| Crystal | Space group | Case | Functional | Result |
|---|---|---|---|---|
| BaSrV4N8 | P-31m | - | DFT-r2SCAN | K_0 95 GPa |
| Sb2Si3O9 | P63/m | at 300 K | r2SCAN+rVV10 | frequency at 50% cumulative lattice thermal conductivity for 100 nm grains 55 cm^-1; frequency at 90% cumulative lattice thermal conductivity for 100 nm grains 269 cm^-1 |